First-principles data

HSE06 + spin-orbit coupling predicts that In0.6875Ga0.3125As0.0625P0.9375/In0.4375Ga0.5625P on GaAs(001) has a CBM of In0.4375Ga0.5625P relative to In0.6875Ga0.3125As0.0625P0.9375 of 0.236 eV, a VBM of In0.6875Ga0.3125As0.0625P0.9375 relative to In0.4375Ga0.5625P of 0.133 eV, a calculated Eg(In0.6875Ga0.3125As0.0625P0.9375) of 1.586 eV and a calculated Eg(In0.4375Ga0.5625P) of 1.955 eV.
r2SCAN meta-GGA predicts that cubic PbTiO3 in Pm-3m has a second-order elastic constant C11 of 320 GPa, a second-order elastic constant C12 of 129 GPa and a second-order elastic constant C44 of 109 GPa. When it is measured, the C11 is 234 GPa (cubic paraelectric, 783 K) and the C44 is 62 GPa (cubic paraelectric, 783 K).